DFT results

| Formula | Space group | Functional | Conventional cell volume (Z = 1) [Å³] |
|---|---|---|---|
| monoclinic Ag4CuNiSn2 | Pm, No. 6 | PET-OMat-S (machine-learned potential) | 140.1 |